Computed values

Task: estimate the r2SCAN+U result for SrMn₂(P₂O₇)₂ (space group P1̄, triclinic).
Answer: maximum phonon frequency 1244 1/cm, zone-center wavenumber νLO of the highest longitudinal mode 1239 1/cm, average phonon frequency 500 1/cm, Debye temperature from the mean phonon frequency 960 K, largest phonon band gap 174 1/cm and ZPE 93.0 meV atom⁻¹

Q: What does r2SCAN+rVV10 give for Ag3Pt3Te8 (space group R-3m)?
A: The Ag 4d partial density of states at the Fermi level per eV per Ag atom is 0.21, the Pt 5d partial density of states at the Fermi level per eV per Pt atom is 0.41, the Te 5s partial density of states at the Fermi level per eV per Te atom is 0.042 and the Te 5p partial density of states at the Fermi level per eV per Te atom is 0.66.

Task: estimate the r2SCAN+rVV10 result for Ba₂OTe (space group P4/nmm, tetragonal) (at 300 K).
Answer: median mean free path (MFP) of heat-conducting phonons 17 nm, κ-weighted median phonon speed 1.8 km/s and median lifetime of heat-carrying phonons 10 ps

Q: What does r²SCAN give for Ni₂Pt₆Ga (space group C2/m, monoclinic)?
A: The heat of formation is -0.26 eV per atom.